At the r2SCAN+U level, V3P6O20 in C2221 shows a minimum P–O interatomic distance of 1.48 angstrom and a minimum V–O interatomic distance of 1.88 angstrom.

At the hybrid DFT (HSE06) level, InMn2AgTe4 in I-42m, #121 (ε_biax = +0.75% in the (001) plane) shows a wavenumber of the lowest-lying optical phonon at the Brillouin zone centre (negative if imaginary) of 39.85 cm⁻¹.